DFT results

Calculations on IrB (Cmcm) with PBEsol + SOC yield an electron phonon coupling lambda of 0.15, a three lowest branches share of lambda of 63 %, a superconducting temperature of 0.00 K, a superconducting temperature anisotropic of 0.00 K, a Sommerfeld coefficient with phonon enhancement of 0.61 mJ/(K² mol of formula units) and a states of both spins at Fermi level of 0.11 per eV per atom.